{"formula": "orthorhombic Mo2N", "sg": "#59", "xc": "r2SCAN", "CIE 1976 lightness": 79, "colour parameter a*": 0.00, "CIELAB b*": -2, "CIELAB chroma C*": 2}
{"formula": "orthorhombic LaGe2", "sg": "#65", "xc": "r2SCAN", "formation energy [eV atom⁻¹]": -0.71}
{"formula": "triclinic C7H8Cl3N4ORe", "sg": "#2", "xc": "r2SCAN+rVV10", "density of states effective mass for electrons [m₀]": 7.8, "effective conduction band density of states (300 K) [cm^-3]": 5.4e+20, "energy difference between the first and second conduction bands [eV]": 0.00, "mh [m₀]": 11, "m*_DOS,h [m₀]": 13, "NV (300 K) [cm^-3]": 1.2e+21}
{"formula": "alpha-AgSbS2", "sg": "#15", "xc": "HSE06", "calculated bandgap [eV]": 2.12, "experimental value": "band gap = 1.7 eV (miargyrite)"}
{"formula": "orthorhombic Ta2Nb10RhAu3", "sg": "#47", "xc": "r2SCAN", "formation energy [eV atom⁻¹]": -0.17}
{"formula": "BaMg2Sb2", "sg": "P-3m1", "case": "(0001) surface, ending in Mg over Sb, from the bulk band edges", "xc": "r2SCAN+rVV10", "surface ionization energy [eV]": 4.14}
{"formula": "monoclinic FeIrAs4", "sg": "#10", "xc": "r2SCAN", "maximum spin moment within an atomic sphere [Bohr magnetons]": 0.93}
{"formula": "hexagonal V2MoN3 (10-10) surface", "sg": "#187", "xc": "r2SCAN", "specific surface energy [J/m2]": 2.65}